Computed values

1. BaSrYWO6 in P2: r2SCAN+U size of the spin moment per tungsten atom with spin-orbit interaction included 0.41 Bohr magnetons, net spin magnetic moment including spin–orbit interaction 0.96 μB per formula unit